Calculated properties

1. Hf2MnPt (P4/mmm): DFT-r2SCAN unscreened Drude ħω_p 4.49 eV, minimum unscreened plasma energy over polarizations 3.60 eV, lowest plasmon energy 13.75 eV, solar absorptance αs (opaque) 46 %, T_lum (film thickness 10 nm) 19 %, hyperbolic bandwidth 0.00 eV
2. CuZn2GeSe4 (I-42m): DFT-r2SCAN unscreened Drude ħω_p 2.04 eV, minimum unscreened plasma energy over polarizations 1.07 eV, lowest plasmon energy 0.70 eV, threshold photon energy ħω_ib for interband absorption 0.89 eV, energy width of the transparent range above the plasmon 0.19 eV, solar absorptance αs (opaque) 73 %